Simulation summary

Calculations on the (110) facet of Mn$_{4}$CoAl$_{5}$ [P4/mmm] (5.8 Å film) with r²SCAN yield a mean distance to the nearest neighbour of 2.568 Å, a distance between the film's outermost nuclei of 4.076 Å and a shortest distance between two atoms of 2.388 Å. With r2SCAN+rVV10, we obtain for CdPb$_{2}$I$_{6}$ [C2/m] (on the lattice of MgPb2I6) a mean distance to the nearest neighbour of 3.104 Å and a mean distance from the Cd site to its 6 nearest neighbours of 3.027 Å. With GGA-PBEsol, we obtain for CsLaS$_{2}$ [P6$_{3}$/mmc] (on the lattice of CsTbS2) a mean distance to the nearest neighbour of 2.949 Å and a mean distance from the La site to its 6 nearest neighbours of 2.819 Å. With r²SCAN, we obtain for BaCaAlAu$_{2}$ [I-4m2] (on the lattice of BaCaMgAu2) a mean distance to the nearest neighbour of 3.054 Å and a mean distance from the Al site to its 8 nearest neighbours of 3.095 Å. With r²SCAN, we obtain for HfZrP$_{2}$S$_{2}$ [Imm2] (on the lattice of HfZrAs2S2) a mean distance to the nearest neighbour of 2.514 Å and a mean distance from the P site to its 6 nearest neighbours of 2.734 Å. Calculations on Cu$_{4}$AlInS$_{6}$ [Cm] (+2% uniaxial strain along [001], other dimensions held) with r²SCAN yield a mean distance to the nearest neighbour of 2.291 Å, a shortest distance from Cu to its first shell of neighbours of 2.261 Å and a longest distance from Cu to its first shell of neighbours of 2.369 Å. Calculations on GeClI [Pnma] (on the lattice of SnClI) with r2SCAN+rVV10 yield a mean distance to the nearest neighbour of 2.504 Å and a mean distance from the Ge site to its first shell of neighbours of 2.311 Å. With HSE, we obtain for the (010) facet of Fr$_{4}$RbBr$_{5}$ [Immm] (10.9 Å film) a mean distance to the nearest neighbour of 3.637 Å, a distance between the film's outermost nuclei of 7.426 Å and a shortest distance between two atoms of 3.506 Å.